First-principles data

| Compound | Space group | Functional | IE (monolayer) [eV] | E_vac − E_CBM (monolayer) [eV] | Layer height h from lowest to highest nucleus [Å] | Interlayer spacing in the crystal [Å] | Minimum interlayer atom–atom distance [Å] |
|---|---|---|---|---|---|---|---|
| CeSe2I2 | C2/m | r2SCAN+rVV10 | 6.16 | 5.39 | 4.37 | 7.10 | 4.03 |